MACE-MPA-0 (machine-learned potential) gives HgMgS$_{2}$ [R$\bar{3}$m, #166] an elastic constant C$_{11}$ of 55.53 GPa, an elastic constant C$_{12}$ of 27.44 GPa, an elastic constant C$_{13}$ of 30.69 GPa, an elastic constant C$_{33}$ of 189.5 GPa and an elastic constant C$_{44}$ of -0.24 GPa.
GFN1-xTB (tight binding) predicts that As$_{2}$B$_{5}$N$_{2}$Sb [R3m, #160] (remark: doubtful: the cell is unstable against strain in DFT) has an elastic constant C$_{11}$ of 144.5 GPa, an elastic constant C$_{12}$ of 292.0 GPa, an elastic constant C$_{13}$ of 93.97 GPa, an elastic constant C$_{33}$ of 440.7 GPa and an elastic constant C$_{44}$ of 84.42 GPa.
SevenNet-l3i5 (machine-learned potential) gives Ba$_{2}$O$_{6}$RuSr [I4/m, #87] (remark: not the ground state) an elastic constant C$_{11}$ of 146.6 GPa, an elastic constant C$_{12}$ of 78.60 GPa, an elastic constant C$_{13}$ of 68.86 GPa, an elastic constant C$_{33}$ of 190.7 GPa and an elastic constant C$_{44}$ of -75.18 GPa.
PET-OMat-S (machine-learned potential) gives Fe$_{2}$Ga$_{2}$Zr [I4/mmm, #139] an elastic constant C$_{11}$ of 116.2 GPa, an elastic constant C$_{12}$ of 155.8 GPa, an elastic constant C$_{13}$ of 85.87 GPa, an elastic constant C$_{33}$ of 191.3 GPa and an elastic constant C$_{44}$ of 64.36 GPa.
PET-MAD-S 1.6 (machine-learned potential) gives PbCdTe2 [P3m1] an elastic constant C$_{11}$ of 40.88 GPa, an elastic constant C$_{12}$ of 22.02 GPa, an elastic constant C$_{13}$ of 21.16 GPa, an elastic constant C$_{33}$ of 46.29 GPa and an elastic constant C$_{44}$ of -8.28 GPa.
SevenNet-l3i5 (machine-learned potential) gives TaNbSn4 [I422] an elastic constant C$_{11}$ of 104.6 GPa, an elastic constant C$_{12}$ of 58.69 GPa, an elastic constant C$_{13}$ of 77.81 GPa, an elastic constant C$_{33}$ of 140.2 GPa and an elastic constant C$_{44}$ of -7.63 GPa.
hybrid DFT (HSE06) predicts that Al$_{2}$AuBa$_{2}$ [R$\bar{3}$m, #166] has an elastic constant C$_{11}$ of 64.85 GPa, an elastic constant C$_{12}$ of 26.06 GPa, an elastic constant C$_{13}$ of 3.34 GPa, an elastic constant C$_{33}$ of 29.99 GPa and an elastic constant C$_{44}$ of -5.70 GPa.
DFT (PBEsol) gives Fe$_{3}$GaZn$_{2}$ [P4/mmm, #123] (remark: doubtful: the cell is unstable against strain in DFT) an elastic constant C$_{11}$ of 134.9 GPa, an elastic constant C$_{12}$ of 173.4 GPa, an elastic constant C$_{13}$ of 127.9 GPa, an elastic constant C$_{33}$ of 284.0 GPa and an elastic constant C$_{44}$ of 101.9 GPa.